Computed values

PtAl4Si in P4/mmm, neutral Si vacancy, 24-atom cell; optB88-vdW; electronic density of states near the Fermi level (within about 0.4 eV) 0.305 states/eV per atom
LuBiK2F8 in P4/mmm; r2SCANh; calculated smallest direct gap 6.741 eV
Sr2AuN in R-3m; r²SCAN; formation energy per atom -0.75 eV atom⁻¹
La2NIBr2 in C2/m; r2SCAN+rVV10; magnitude of e²qQ/h at the I site 99.6 MHz; highest ν_NQR(I) 29.3 MHz
EuGd2O4 in Fd-3m; r2SCAN shifted to the HSE06 gap; static index of refraction (electronic only) 2.06; high-frequency dielectric constant 4.25; 589 nm refractive index 2.27; direct optical absorption onset E_onset at 1 μm⁻¹ 2.25 eV; calculated excess of the optical onset over the energy gap 0.17 eV; direct optical absorption onset E_onset at 10 μm⁻¹ 2.64 eV
Pd4PtCu3 in Pmma; r²SCAN; Drude plasma frequency 3.44 eV; √⟨v_F²⟩ 3.10 ×10⁵ m/s; product of electrical resistivity ρ and carrier mean free path λ 14.9 ×10⁻¹⁶ Ω m²; minimum plasma frequency 2.55 eV; largest intraband plasma frequency 4.29 eV; ρλ along the most favorable axis 10.6 ×10⁻¹⁶ Ω m²
Mg3InSn2 in Cmmm; r²SCAN; Fermi-level DOS including spin-orbit effects 0.39 per eV per atom
NaMg2AlS4 in I-42m, -2.4% biaxial strain in the (100) plane; PBEsol; ε(0) 6.9